Computed values

compound	symmetry	theory	min. optical phonon freq. at Γ (imag. as negative) [cm⁻¹]
InBPSb	No. 160	DFT (r2SCAN)	25.61